r²SCAN predicts that Gd2RuOsP2O2 (P-4m2) has a states at the Fermi level of 0.23 per eV per atom.

r²SCAN predicts that monoclinic Ba₃LaO₄ (C2/m) has a states at the Fermi level of 0.23 per eV per atom.

r²SCAN gives tetragonal La₃Ni₂As₂N₃ (I4/mmm) a states at the Fermi level of 0.36 per eV per atom.

r²SCAN predicts that trigonal Ca₃Ni₂Zn₂Sb₄ (P3̄m1) has a states at the Fermi level of 0.42 per eV per atom.

r²SCAN gives ZnIn5Ga4 (C2/m) a states at the Fermi level of 0.38 per eV per atom.

r²SCAN predicts that ZrMn4P2 (P42/mnm) has a states at the Fermi level of 0.67 per eV per atom.

r²SCAN gives orthorhombic Y₄PtS₂ (Cmcm) a states at the Fermi level of 0.47 per eV per atom.

r²SCAN gives orthorhombic ThTl (Pbcm) a states at the Fermi level of 0.83 per eV per atom.